Crystal, Symmetry, System, Functional, Remark, Surface energy γ [J m-2]
Hf3C2N (103) surface, "Immm, #71", -, DFT-r2SCAN, -, 1.77
cattierite (CoS2), -, "(110) slab, outermost layer S, subsurface Co2S2", DFT-r2SCAN, -, 0.93
LaTaO4 (110) surface, "C2/c, #15", "outermost layer LaO, subsurface O", DFT-r2SCAN, -, 1.06
Ti5Rh4Pt (101) surface, "P4/mmm, #123", 8.6 Å film, DFT-HSE06, doubtful: it includes the strain energy of another functional's geometry, 2.17